{"formula": "cubic silver tantalate", "xc": "PBEsol+SOC", "unit-cell volume (Z = 1) [Å³]": 61.91}
{"formula": "MgTe3", "sg": "P42/mmc, tetragonal", "xc": "r2SCAN", "unit-cell volume (8 atoms) [Å³]": 299.6, "volume per atom [Å³]": 37.45}
{"formula": "CF6NS3Sb", "sg": "P-1, triclinic", "xc": "r2SCAN+rVV10", "unit-cell volume [Å³]": 373.4, "number of atoms in the cell": 24}
{"formula": "V4CrCo3", "sg": "P4/mmm", "xc": "SevenNet-l3i5 (machine-learned potential)", "unit-cell volume [Å³]": 96.72, "number of formula units Z": 1}
{"formula": "BaCa15Ge16O48", "sg": "Cm", "xc": "r2SCANh", "unit-cell volume [Å³]": 1658, "number of formula units Z": 2}
{"formula": "RbYBiH", "sg": "R3m", "xc": "HSE06", "unit-cell volume (hexagonal axes) [Å³]": 452.1, "number of formula units Z": 3}
{"formula": "GeNi4Si", "sg": "Pmn21, orthorhombic", "xc": "r2SCAN", "unit-cell volume [Å³]": 133.4, "number of formula units Z": 2, "volume per atom [Å³]": 11.12}
{"formula": "Ag2CrFeO4", "sg": "P-3m1, trigonal", "xc": "r2SCAN+U", "unit-cell volume [Å³]": 98.00, "number of atoms in the cell": 8, "volume per atom [Å³]": 12.25}
{"formula": "Al2Pt5Y", "sg": "I4/mmm, tetragonal", "xc": "PET-OMat-S (machine-learned potential)", "unit-cell volume [Å³]": 257.1, "number of formula units Z": 2}
{"formula": "Hf8Rh2AgAu", "sg": "I4/mmm", "xc": "HSEsol", "unit-cell volume (Z = 2) [Å³]": 460.5}
{"formula": "LuN", "sg": "Fm-3m", "xc": "PBE", "unit-cell volume [Å³]": 108.0, "number of formula units Z": 4}
{"formula": "Sr2AsF", "sg": "P4/mmm", "xc": "LDA", "unit-cell volume (4 atoms) [Å³]": 98.76, "volume per atom [Å³]": 24.69}
{"formula": "strontium copper oxychloride", "sg": "I4/mmm, tetragonal", "xc": "r2SCAN", "unit-cell volume [Å³]": 247.4, "number of formula units Z": 2}
{"formula": "SrTiPd2Bi2", "sg": "I-42d", "xc": "r2SCAN", "unit-cell volume [Å³]": 582.7, "number of formula units Z": 4}
{"formula": "Al3As2BP2", "sg": "Pm, monoclinic", "xc": "PBEsol", "unit-cell volume (8 atoms) [Å³]": 152.6}
{"formula": "Si4VW", "sg": "P6422, hexagonal", "xc": "r2SCAN", "unit-cell volume (Z = 3) [Å³]": 233.3}